Computed values

| Crystal | Space group | Functional | Valence spin splitting [meV] | Valence spin splitting coefficient α [eV Å] | Conduction spin splitting [meV] | Conduction spin splitting coefficient α [eV Å] |
|---|---|---|---|---|---|---|
| zirconium fluoride | I4_1/amd, tetragonal | r2SCAN + SOC | 0.00 | 0.00 | 0.00 | 0.00 |
| Pt3Ta2Se8 | Pbam, orthorhombic | r2SCAN + SOC | 0.00 | 0.00 | 0.00 | 0.00 |